First-principles data

Mn₃OF₅ (C2/m) by r2SCAN+U -> rms displacement along one axis at 298 K (Mn) 0.087 Å, rms displacement along one axis at 298 K (O) 0.098 Å, rms displacement along one axis at 298 K (F) 0.113 Å
HfCoGe2 (P4/nmm) by r²SCAN -> shear modulus 76.3 GPa, Young's modulus 191 GPa, Poisson ratio 0.25, density 10.1 g/cm³, hydrostatic bulk modulus 130 GPa, universal anisotropy index 0.49
BaSbAs (P3m1) by TASK -> density of states within about 0.2 eV of the Fermi level 0.183 states/eV per atom
KAs₄O₆I (P6/mmm) by r2SCAN+rVV10 -> formation energy -1.40 eV/atom
Ti-Ni-Ag compound TiNiAg (I4mm), aluminum on the nickel site, 1 in 9 by GGA-PBEsol -> substitution energy 0.42 eV
PdHfF₆ (palladium hafnium fluoride) (P3̄1c) by r²SCAN -> largest spin moment within a sphere 1.47 μB
Li₂BaGeTeSe₃ (Cm) by HSE -> theoretical band gap 1.79 eV
ζ-dimanganese nitride (Pbcn), one manganese and one nitrogen atom with their lattice sites swapped, charge: 0 by r²SCAN (remark: ends as another defect, in which an exchanged atom lies far from the site that it was given) -> energy to exchange two nearby atoms 4.70 eV